crystal	symmetry	theory	result
C10H10Cl2N2O4	P21/c	r2SCAN+rVV10	mean electron effective mass 3.00 m_e
MnSeS	R3m	r2SCAN+rVV10	hole mass (in the ab plane) 0.38 m_e; hole mass (along c) 3.1 m_e